{"compound": "BiCaLi", "space_group": "F-43m, No. 216", "method": "DFT-r2SCAN", "volume of the unit cell [Å³]": 376.6, "number of atoms in the cell": 12}
{"compound": "Al2Cu2PtIrZr2", "space_group": "P-4m2, No. 115", "method": "DFT-PBEsol", "conventional cell volume [Å³]": 123.9, "number of atoms in the cell": 8}
{"compound": "Ti6Hf17BiO48", "space_group": "Cm, No. 8", "method": "DFT-r2SCAN", "conventional cell volume (288 atoms) [Å³]": 3180}
{"compound": "InBNP", "space_group": "R3m, No. 160", "method": "PET-OMat-S (machine-learned potential)", "unit cell volume (hexagonal axes, 12 atoms) [Å³]": 169.4, "volume per atom [Å³]": 14.11}
{"compound": "RuB", "space_group": "Immm, No. 71", "method": "DFT-HSE06", "volume of the unit cell [Å³]": 80.39, "number of formula units Z": 4}
{"compound": "V2CdO6", "space_group": "C2/m, No. 12", "method": "DFT-r2SCAN", "unit-cell volume [Å³]": 245.3, "number of formula units Z": 2}
{"compound": "MoZrHfSi2", "space_group": "Cmmm, No. 65", "method": "DFT (LDA)", "unit-cell volume (Z = 4) [Å³]": 323.8}
{"compound": "Zn2HgSSe2", "space_group": "I-4m2, No. 119", "method": "DFT-PBEsol", "unit cell volume [Å³]": 278.7, "number of formula units Z": 2}
{"compound": "Ru3MnY2Si4", "space_group": "C222, No. 21", "method": "MACE-MPA-0 (machine-learned potential)", "unit cell volume [Å³]": 335.4, "number of atoms in the cell": 20}
{"compound": "Sb5Te4", "space_group": "P-3m1, No. 164", "method": "DFT-r2SCAN", "conventional cell volume (27 atoms) [Å³]": 885.1, "volume per atom [Å³]": 32.78}
{"compound": "Zn2SrSb2", "space_group": "P-3m1, No. 164", "method": "DFT-PBE", "unit-cell volume (5 atoms) [Å³]": 139.7}
{"compound": "Fe2CsP2", "space_group": "I4/mmm, No. 139", "method": "PET-OMat-S (machine-learned potential)", "volume of the unit cell (10 atoms) [Å³]": 206.8}